{"compound": "rock-salt InP", "method": "linear response in r²SCAN", "electron-phonon coupling λ in r2SCAN, with any correction for spin-orbit coupling": 1.12}